DFT results

r²SCAN predicts that the Ni-Ir-Sn compound Ni2IrSn4 [C2/m, No. 12] has an elastic tensor component C46 of 13.7 GPa. r²SCAN gives SrRh2SnAs (strontium rhodium tin arsenide) [P4/nmm, No. 129] an elastic tensor component C11 of 147 GPa, an elastic tensor component C12 of 83.0 GPa, an elastic tensor component C13 of 97.6 GPa, an elastic tensor component C33 of 167 GPa, an elastic tensor component C44 of 52.1 GPa and an elastic tensor component C66 of 33.1 GPa. r²SCAN predicts that Y4O(NO3)(OH)9 [P21] has an elastic tensor component C11 of 137 GPa, an elastic tensor component C12 of 47.4 GPa, an elastic tensor component C13 of 48.0 GPa, an elastic tensor component C22 of 115 GPa, an elastic tensor component C23 of 44.0 GPa and an elastic tensor component C33 of 107 GPa. r²SCAN predicts that Nb2Pd9Te [P4/mmm] has an elastic tensor component C11 of 250 GPa, an elastic tensor component C12 of 143 GPa, an elastic tensor component C13 of 124 GPa, an elastic tensor component C33 of 209 GPa, an elastic tensor component C44 of 42.2 GPa and an elastic tensor component C66 of 94.9 GPa. r2SCAN+U predicts that Ba2La2Co4O11 [P2/m] has an elastic tensor component C46 of -0.6 GPa. r2SCAN+rVV10 predicts that Ge2SiAs3 [C2/m, No. 12] has an elastic tensor component C44 of 24.2 GPa, an elastic tensor component C55 of 20.5 GPa, an elastic tensor component C66 of 31.3 GPa, an elastic tensor component C15 of 15.2 GPa, an elastic tensor component C25 of 8.3 GPa and an elastic tensor component C35 of 19.3 GPa. r²SCAN predicts that the Mg-In compound Mg13In3 [Amm2, No. 38] has an elastic tensor component C11 of 63.4 GPa, an elastic tensor component C12 of 29.3 GPa, an elastic tensor component C13 of 35.4 GPa, an elastic tensor component C22 of 70.1 GPa, an elastic tensor component C23 of 24.4 GPa and an elastic tensor component C33 of 66.8 GPa. r²SCAN gives Zr2MnGe2 (zirconium manganese germanide) [C2/m, No. 12] an elastic tensor component C44 of 98.1 GPa, an elastic tensor component C55 of 75.1 GPa, an elastic tensor component C66 of 94.0 GPa, an elastic tensor component C15 of -7.2 GPa, an elastic tensor component C25 of -3.7 GPa and an elastic tensor component C35 of 5.1 GPa. r²SCAN predicts that KNO2 [Cm, No. 8] has an elastic tensor component C46 of 3.3 GPa. r²SCAN predicts that Y5CS4 [I4/mmm, No. 139] has an elastic tensor component C11 of 186 GPa, an elastic tensor component C12 of 83.2 GPa, an elastic tensor component C13 of 38.2 GPa, an elastic tensor component C33 of 193 GPa, an elastic tensor component C44 of 44.8 GPa and an elastic tensor component C66 of 109 GPa. r2SCAN+U+rVV10 gives MnGa2Cl8 (manganese gallium chloride) [Pc, No. 7] an elastic tensor component C11 of 38.2 GPa, an elastic tensor component C12 of 8.5 GPa, an elastic tensor component C13 of 9.7 GPa, an elastic tensor component C22 of 18.5 GPa, an elastic tensor component C23 of 8.5 GPa and an elastic tensor component C33 of 28.1 GPa. r²SCAN gives the La-Mg-Pt-Au compound La3Mg3Pt2Au [P-62m, No. 189] an elastic tensor component C11 of 97.7 GPa, an elastic tensor component C12 of 50.3 GPa, an elastic tensor component C13 of 61.7 GPa, an elastic tensor component C33 of 110 GPa and an elastic tensor component C44 of 32.1 GPa. r2SCAN+U predicts that KVOF3 [C2/m, No. 12] has an elastic tensor component C46 of 0.8 GPa. r²SCAN predicts that Li4Si2H [Cmmm, No. 65] has an elastic tensor component C11 of 149 GPa, an elastic tensor component C12 of 23.1 GPa, an elastic tensor component C13 of 5.6 GPa, an elastic tensor component C22 of 84.6 GPa, an elastic tensor component C23 of 7.0 GPa and an elastic tensor component C33 of 94.3 GPa. r2SCAN+rVV10 gives KAuBr4 [P21/c] an elastic tensor component C11 of 20.3 GPa, an elastic tensor component C12 of 13.1 GPa, an elastic tensor component C13 of 9.0 GPa, an elastic tensor component C22 of 25.6 GPa, an elastic tensor component C23 of 9.8 GPa and an elastic tensor component C33 of 33.0 GPa. r²SCAN gives Zr3Pd2Si4 (zirconium palladium silicide) [C2/m, No. 12] an elastic tensor component C46 of -7.0 GPa.